monoclinic Ca12Co7ScO24 (C2) / HSE06 / sizes of the largest moments within atomic spheres (Co) 1.84 μB
monoclinic C8H8CuN6O4 (P2_1/c) / HSE06 / sizes of the largest moments within atomic spheres (Cu) 0.68 μB
monoclinic PbCrF5 (C2/c) / HSE06 / sizes of the largest moments within atomic spheres (Cr) 2.40 μB
CsTiS2 (Ama2) / HSE06 / sizes of the largest moments within atomic spheres (Ti) 0.74 μB
orthorhombic Ba2Nd2Fe4O11 (Cmmm) / HSE06 (remark: 4f moments left out) / sizes of the largest moments within atomic spheres (Fe) 3.90 μB
Tutton salt Cs2Co(SO4)2·6H2O / HSE06 / sizes of the largest moments within atomic spheres (Co) 2.66 μB
BaMn2CmO5 (P4/mmm) / HSE06 / sizes of the largest moments within atomic spheres (Cm) 6.54 μB / sizes of the largest moments within atomic spheres (Mn) 3.73 μB
triclinic C32H28Br2CuN4 (P-1) / HSE06 / sizes of the largest moments within atomic spheres (Cu) 0.61 μB